crystal  theory  remark  static dielectric constant
amorphous As$_{0.22}$Sb$_{0.3}$Te$_{0.17}$Se$_{0.31}$  r2SCAN  a learned potential made the glass  25.154
amorphous Si37As33Se30  r2SCAN  a learned potential made the glass  10.212
amorphous Ta44Ti30Si21La5 oxide  r2SCAN  a learned potential made the glass  18.144
amorphous Zn59In23Si18 oxide  r2SCAN  a learned potential made the glass  11.584
amorphous Hf76Zr17Y7 oxynitride with 47% N  r2SCAN  a learned potential made the glass  27.051
amorphous Hf$_{0.9}$Al$_{0.1}$O$_{1.95}$  r2SCAN  a learned potential made the glass  17.8
amorphous lanthanum hafnium oxynitride (Hf/(La+Hf) = 0.46, N/(N+O) = 0.33)  r2SCAN  a learned potential made the glass  22.925
amorphous Si$_{0.85}$Ti$_{0.15}$O$_2$  r2SCAN  a learned potential made the glass  4.579
amorphous Sn39Zn31Ge30 oxide  r2SCAN  a learned potential made the glass  12.792
amorphous In$_{0.56}$Sn$_{0.25}$Zn$_{0.14}$Ga$_{0.05}$O$_{1.55}$  r2SCAN  a learned potential made the glass  15.653
amorphous In$_{0.12}$Ge$_{0.17}$Se$_{0.71}$  r2SCAN  a learned potential made the glass  11.242
amorphous hafnium aluminum oxynitride (Al/(Hf+Al) = 0.49, N/(N+O) = 0.34)  r2SCAN  a learned potential made the glass  16.546